{"compound": "intermetallic UHg₂", "space_group": "#191", "method": "HISS", "density of states within about 0.2 eV of the Fermi level [states/eV per atom]": 0.317, "spin polarisation near the Fermi level [%]": 5.09, "largest spin moment on one atom [μB]": 2.810}
{"compound": "VNb₂CN₂", "space_group": "#38", "system": "at the lattice parameters of TaNb₂CN₂", "method": "AM05", "density of states within about 0.2 eV of the Fermi level [states/eV per atom]": 0.569}
{"compound": "ordered Ba₀.₅Sr₀.₅NbO₃", "space_group": "#225", "system": "external pressure of 7.5 GPa", "method": "r²SCAN", "density of states within about 0.2 eV of the Fermi level [states/eV per atom]": 0.232}
{"compound": "Lu₄CS₃", "space_group": "#139", "method": "DFT-LDA", "density of states within about 0.2 eV of the Fermi level [states/eV per atom]": 0.286}
{"compound": "Ir8Si", "space_group": "I4/mmm", "system": "on the lattice of Ni8Si", "method": "r²SCAN", "density of states within about 0.2 eV of the Fermi level [states/eV per atom]": 0.721, "shear modulus (Hill average) [GPa]": 407.8, "Young's modulus (Hill average) [GPa]": 1101, "elastic constant C11 [GPa]": 1928, "elastic constant C12 [GPa]": 697.5, "elastic constant C13 [GPa]": 1028}
{"compound": "intermetallic SrLa₂Cu₃Ag₃", "space_group": "#189", "system": "+1.6% [112̄0] uniaxial strain", "method": "TASK", "density of states within about 0.2 eV of the Fermi level [states/eV per atom]": 0.567}
{"compound": "Hf₃Se₄Te₂", "space_group": "#12", "system": "-4.5% (100) biaxial strain, out-of-plane dimension fixed", "method": "optB88-vdW", "density of states within about 0.2 eV of the Fermi level [states/eV per atom]": 0.184, "energy relative to the unstrained cell [meV/atom]": 38.33, "mean in-plane stress, positive in tension [GPa]": -5.349}
{"compound": "calcium aluminum nitride (Ca₄Al₂N)", "space_group": "#141", "system": "(110) surface plane, 6.8 Å thick layer", "method": "r²SCAN", "density of states within about 0.2 eV of the Fermi level [states/eV per atom]": 0.545}
{"compound": "intermetallic Y₃NiAl₅", "space_group": "#189", "method": "GGA-PBEsol", "density of states within about 0.2 eV of the Fermi level [states/eV per atom]": 0.346, "shear modulus (Hill average) [GPa]": 63.36, "Young's modulus (Hill average) [GPa]": 153.1, "elastic constant C11 [GPa]": 157.8, "elastic constant C12 [GPa]": 47.77, "elastic constant C13 [GPa]": 58.77}
{"compound": "cesium platinum fluoride (CsPtF₆)", "space_group": "#166", "system": "-3% [11̄00] uniaxial strain", "method": "GGA-PBEsol", "remark": "doubtful: this method may have relaxed the cell to another structure than the given one", "density of states within about 0.2 eV of the Fermi level [states/eV per atom]": 1.621, "energy relative to the unstrained cell [meV/atom]": 1.875, "uniaxial stress, positive in tension [GPa]": -0.915}
{"compound": "manganese gold nitride (Mn₂AuN)", "space_group": "#166", "system": "(112̄0) surface plane, 5.7 Å thick layer", "method": "r²SCAN", "density of states within about 0.2 eV of the Fermi level [states/eV per atom]": 0.564, "spin polarisation near the Fermi level [%]": -9.42, "largest spin moment on one atom [μB]": 3.526}
{"compound": "Mo3B4", "space_group": "Immm", "method": "GGA-PBEsol", "density of states within about 0.2 eV of the Fermi level [states/eV per atom]": 0.437, "shear modulus (Hill average) [GPa]": 194.7, "Young's modulus (Hill average) [GPa]": 487.1, "Poisson's ratio (Hill average)": 0.251, "longitudinal speed of sound in a polycrystal [km/s]": 8.409, "transverse speed of sound in a polycrystal [km/s]": 4.849}